| Crystal | Symmetry | Functional | Result |
|---|---|---|---|
| La2IrPd3In2 | P3m1, trigonal | r2SCAN | N(E_F) with SOC 0.45 per eV per atom |
| Ti3V3Ir2 | Pmm2, orthorhombic | r2SCAN | N(E_F) with SOC 0.71 per eV per atom; cohesive energy per atom with spin-orbit coupling (SOC) 5.66 eV per atom |